compound	space group	system	theory	remark	result
ferroelectric tin thiohypodiphosphate	-	at the r2SCAN geometry	QSGW with the vertex	-	computed least direct gap 3.50 eV
C₁₂H₁₂CuN₁₀O₂	#14	-	r2SCAN+rVV10	-	magnetisation 0.033 T
GaH₂(BH₄) (gallaborane)	#15	-	r2SCAN+rVV10	-	elastic constant (C44) 4.6 GPa; elastic constant (C55) 8.2 GPa; elastic constant (C66) 5.9 GPa; elastic constant (C15) 5.2 GPa; elastic constant (C25) 1.8 GPa; elastic constant (C35) 5.4 GPa
Zn₂SrCl₆	#15	-	HSE06 hybrid DFT	-	computed least direct gap 5.70 eV; computed band gap with spin-orbit coupling 5.60 eV
HgMg₂Se₃	#9	-	r2SCAN+rVV10	-	isochoric specific heat at 298 K 0.288 J/(g K)
Al₂Ag₆Ca₃Sr	#160	-	PET-MAD-S 1.6 (machine-learned potential)	-	lowest optical phonon at the zone centre (negative if imaginary) 55.18 cm⁻¹
CS2	P42/mnm	+2.25% biaxial strain in the (001) plane	r2SCAN+D3(BJ)	-	energy relative to the unstrained cell 0.347 meV/atom; mean in-plane stress, positive in tension 0.084 GPa
Cu2InAlSe4	I-42m	-	r2SCAN meta-GGA	-	electronic permittivity 8.74; ionic permittivity 2.54; refractive index 2.96; birefringence 0.030; reflectance below the gap 0.244; electronic polarisability 31.7 Å³ per formula unit
Mg5MnSe6	C2/m	-	r2SCAN meta-GGA	-	mean Bader charge (Mg) 1.69 e; mean Bader charge (Mn) 1.22 e; mean Bader charge (Se) -1.61 e
Na2CdGeF8	Cmmm	-	r2SCAN meta-GGA	-	electron density of states mass 0.62 m_e; effective density of conduction states at 300 K 1.2e+19 per cm³; distance to the next conduction band 2.61 eV; hole mass 2.2 m_e; hole density of states mass 6.5 m_e; effective density of valence states at 300 K 4.2e+20 per cm³
Co₈Mn	#139	-	r2SCAN meta-GGA	-	largest atomic moment 3.47 μB; magnetisation 2.09 T; size of the spin polarisation at Fermi level 52 %; lead of parallel spins over the best other order 89.2 meV per magnetic atom
Sr₆ScCrB₆O₁₈	#148	-	r2SCAN+U	-	vibrational free energy (50 K) 89 meV/atom; vibrational free energy (100 K) 88 meV/atom; vibrational free energy (200 K) 80 meV/atom; vibrational free energy (298 K) 65 meV/atom; vibrational free energy (600 K) -13 meV/atom; vibrational free energy (1000 K) -167 meV/atom
HgCdO2	C2/m	-	r2SCAN+SOC	The undoped crystal's own electrons and holes change the coefficient by 10 μV/K or more up to 10¹⁸ per cm³ at 900 K, and the second set's often at heavier doping and lower temperature too. Those values hang on the gap, and on giving electrons and holes the same relaxation time. r2SCAN usually makes a gap too narrow. HSE06 gives these bands a gap of 1.97 eV	undoped Seebeck coefficient (600 K) -414 μV/K; undoped Seebeck coefficient (900 K) -261 μV/K
Mo3Ru	Pm-3n	-	r2SCAN meta-GGA	-	plasma frequency 5.04 eV; rms Fermi velocity 3.85 ×10⁵ m/s; resistivity times mean free path 7.92 ×10⁻¹⁶ Ω m²
MoLiNaCl₆	#163	-	r2SCAN+U shifted to the HSE06 gap	-	refractive index at long wavelengths 1.96; electronic permittivity 3.84; refractive index at 589 nm 2.06; birefringence at long wavelengths 0.011; birefringence at 589 nm 0.209; onset of direct absorption at 1 per μm 1.55 eV
ZrNiBaS₃	#63	-	r2SCAN meta-GGA	-	permittivity at 633 nm (ε1) 7.3; permittivity at 633 nm (ε2) 11
Cu₃V₂Ti₂	#156	-	HSE06 hybrid DFT	-	formation energy 0.12 eV/atom
YCuS2	P212121	-	r2SCAN meta-GGA	-	compliances at 0 K (S11) 15.5 1/TPa; compliances at 0 K (S22) 13.6 1/TPa; compliances at 0 K (S33) 12.1 1/TPa; compliances at 0 K (S12) -5.61 1/TPa; compliances at 0 K (S13) -5.66 1/TPa; compliances at 0 K (S23) -2.94 1/TPa
tetragonal yttrium oxychloride	-	-	HSE06 hybrid DFT	-	computed least direct gap 6.49 eV; computed band gap with spin-orbit coupling 6.45 eV
rhombohedral Mo₆EuS₈	-	-	r2SCAN meta-GGA	-	magnetic moment 0.41 μB/atom
GaNbSc₂C	#123	-	r2SCAN meta-GGA	-	lowest optical phonon at the zone centre (negative if imaginary) 112.4 cm⁻¹
Pt₃DyB	#99	-	r2SCAN meta-GGA	-	field gradient Vzz (B) -0.84 ×10²¹ V/m²; field gradient's asymmetry (B) 0.00; quadrupole coupling size (B) 0.820 MHz; highest NQR line (B) 0.410 MHz
Ba2GeS4	Pnma	-	TASK	-	computed excess of the least direct gap over the band gap in TASK 0.00 eV
A15 W(100)/SiO₂(110) [I4̄2d] stack	-	-	r2SCAN+rVV10	-	shortest distance across 2.09 Å; interface dipole -0.79 eV
AuPtAgO₂	#164	-	r2SCAN meta-GGA	-	formation energy -0.25 eV/atom
Cu2MgSiTe4	I-42m	temperature: 300, mass of: Mg, mass: 9.0	Boltzmann equation in r2SCAN, with Mg's mass set to 9	-	share of the lattice thermal conductivity that is tunnelling between modes at 300 K by the Boltzmann equation in r2SCAN, with one element's mass changed 1.19 %; share of the heat-carrying phonons' scattering that is by four-phonon collisions at 300 K by the Boltzmann equation in r2SCAN, with one element's mass changed 15.6 %; free path beyond which half of the heat is carried at 300 K by the Boltzmann equation in r2SCAN, with one element's mass changed 105.8 nm; lattice thermal conductivity along a at 300 K by the Boltzmann equation in r2SCAN, with one element's mass changed 6.27 W/(m K); lattice thermal conductivity along b at 300 K by the Boltzmann equation in r2SCAN, with one element's mass changed 6.27 W/(m K); lattice thermal conductivity along c at 300 K by the Boltzmann equation in r2SCAN, with one element's mass changed 5.23 W/(m K)
Sr3SnTe4	Pmm2	-1% uniaxial strain along [001]	HSE06 hybrid DFT	-	volume 36.4 Å³/atom
Ga₂W	#63	-	MS-B86bl	-	volume 15.0 Å³/atom
Pt5Ge2	P4/mmm	-	r2SCAN meta-GGA	-	computed band gap 0.00 eV
Ti6NiAl2	P-62m	-	r2SCAN meta-GGA	-	formation energy -0.31 eV/atom
Rb2PtNp3O12	R-3m	-	r2SCAN meta-GGA	-	magnetic moment 0.06 μB/atom
La3SbO7	P-1	-	r2SCAN meta-GGA	-	elastic constant (C45) -4.7 GPa; elastic constant (C46) -5.1 GPa; elastic constant (C56) 8.2 GPa